Crystal, Theory, Remark, Result
Ti(0001)/GaSe(0001) (P63/mmc) contact, r²SCAN+rVV10 with HSE06 band edges, this method failed a lab check: a barrier's change between two metals on one substrate, n-type barrier height 1.71 eV; p-type barrier height 0.0819 eV
V(110)–MgF2(100) interface, r²SCAN+rVV10 with HSE06 band edges, -, n-type barrier height 2.56 eV
monolayer antimonene on ZrSiTe, r²SCAN+rVV10 with HSE06 band edges, "this method failed a lab check: a barrier's change between two contacts, against spectra", n-type barrier height 1.42 eV; p-type barrier height 0.0479 eV
PrHg(100)/Sr2Nb2O7(010) contact, r²SCAN+rVV10 with HSE06 band edges, this method failed a lab check: a barrier's change between two metals on one substrate; 4f levels left out, n-type barrier height -0.133 eV; p-type barrier height 4.19 eV
GdSi2 on Ge(110), r²SCAN with HSE06 band edges, 4f levels left out, n-type barrier height 0.44 eV; p-type barrier height 0.21 eV
Ta(110)–AlF3(10−10) interface, r²SCAN+rVV10 with HSE06 band edges, -, n-type barrier height 3.32 eV
a-CaTiO3 deposited on GaN, r²SCAN with hybrid band edges, a learned potential made the glass; this method failed a lab check: barrier for electrons, barrier height for electrons going from the semiconductor to the insulator 1.374 eV
Pd(001) on Y2Si2O7(110) (thortveitite structure), r²SCAN+rVV10 with HSE06 band edges, -, n-type barrier height 3.09 eV
Be/Ge(111), r²SCAN with HSE06 band edges, -, n-type barrier height 0.706 eV; p-type barrier height -0.0532 eV
In(110)/Li2Te(111) contact, r²SCAN+rVV10 with HSE06 band edges, this method failed a lab check: a barrier's change between two metals on one substrate, n-type barrier height 1.78 eV; p-type barrier height 1.14 eV
SnSe2 monolayer/Sb(0001) interface, r²SCAN+rVV10 with HSE06 band edges, "this method failed a lab check: a barrier's change between two contacts, against spectra", n-type barrier height 0.137 eV; p-type barrier height 1.30 eV
TaC(100)/RbDyS2(11-20) contact, r²SCAN+rVV10 with HSE06 band edges, this method failed a lab check: a barrier's change between two metals on one substrate; 4f levels left out, n-type barrier height 0.79 eV; p-type barrier height 2.35 eV